ScZnAl₂ (space group Ama2)
functional: r²SCAN
formation enthalpy: -0.4 eV atom⁻¹

CaZrTaIr₂ (space group I-4m2)
functional: r²SCAN
reflectivity (450 nm): 40 %
reflectivity (550 nm): 38 %
reflectivity (633 nm): 44 %
reflectivity (650 nm): 44 %

Zr₆IrTe₂ (space group P31m), point defect Hf(Zr) (14-fold site), 1 in every 18 substituted
functional: GGA-PBEsol
D(E) averaged from about 0.4 eV below to about 0.4 eV above E_F: 0.701 states/eV per atom

Lu₃BC₃ (space group Cmcm), n-type carriers
functional: HSE06 with spin–orbit coupling
Seebeck coefficient (1e+18 cm⁻³ doping, 300 K): 9 μV/K
Seebeck coefficient (1e+19 cm⁻³ doping, 300 K): 9 μV/K
Seebeck coefficient (1e+20 cm⁻³ doping, 300 K): 9 μV/K
Seebeck coefficient (1e+21 cm⁻³ doping, 300 K): -17 μV/K

SnBi (space group R3m)
functional: HSE06
formation enthalpy: 0.1 eV atom⁻¹

TlYBeF₆ (space group P2₁/m)
functional: r²SCAN
EFG tensor eigenvalue V_zz for Tl: 2.64 ×10²¹ V/m²
Tl-site field-gradient asymmetry parameter: 0.64
EFG tensor eigenvalue V_zz for Y: 3.58 ×10²¹ V/m²
Y-site field-gradient asymmetry parameter: 0.64
EFG tensor eigenvalue V_zz for Be: -0.07 ×10²¹ V/m²
Be-site field-gradient asymmetry parameter: 0.74

B-tantalum(V) oxide, point defect Zn(Ta)
functional: r²SCAN with HSE06 band edges
remark: further charges may be stable
(+2/+1) level relative to the valence band maximum: 1.29 eV
(+2/+1) level's depth below the conduction band minimum: 3.40 eV
(+1/-3) level relative to the valence band maximum: 1.49 eV
(+1/-3) level's depth below the conduction band minimum: 3.21 eV

Mn₃Nb₆O₁₁(10-10) slab (space group P-3m1), terminated by half a layer of O, with MnO beneath
functional: r²SCAN+U
specific surface energy: 1.6 J m⁻²

Ag₂SnTe₃ (space group Cmc2₁)
functional: HSE06 with spin–orbit coupling
intrinsic S_aa(300 K): -575 μV/K
intrinsic S_aa(600 K): -302 μV/K
intrinsic S_aa(900 K): -204 μV/K
undoped thermopower at room temperature with ∇T along b: -389 μV/K
undoped thermopower at 600 K with ∇T along b: -192 μV/K
undoped thermopower at 900 K with ∇T along b: -74 μV/K

Tl₃BSe₃ (space group P2₁/m), hole transport
functional: HSE06 with spin–orbit coupling
maximum power factor divided by relaxation time at room temperature: 5.9 ×10¹⁰ W/(m K² s)
maximum power factor divided by relaxation time at 600 K: 14 ×10¹⁰ W/(m K² s)
maximum power factor divided by relaxation time at 900 K: 25 ×10¹⁰ W/(m K² s)

Zr2Rh12Si7 (space group P-3)
functional: r²SCAN
zirconium 4d density of states at the Fermi energy per eV per zirconium atom: 0.27
rhodium 4d density of states at the Fermi energy per eV per rhodium atom: 0.21
silicon 3p density of states at the Fermi energy per eV per silicon atom: 0.072

CuAg2C3N3S3 (space group Cm)
functional: GGA-PBEsol
static dielectric constant: 6